First-principles data

Task: estimate the Meep, on r2SCAN with the gap of HSE06 result for 3R-AgRhO$_{2}$.
Answer: wire-grid polarizer extinction ratio at 248 nm 44.9 dB and transmission of the wire grid at 248 nm 41 %

Task: estimate the Meep, on r2SCAN+rVV10 result for Ta$_{4}$W$_{3}$Sn in Im$\bar{3}$m, no. 229.
Answer: wire-grid polarizer extinction ratio at 248 nm 35.4 dB and transmission of the wire grid at 248 nm 47 %